First-principles data

According to r²SCAN, tetragonal Cs4RbAuO2Se (P4/mmm) has a unit cell volume of 330.2 Å³ and a number of atoms in the cell of 9.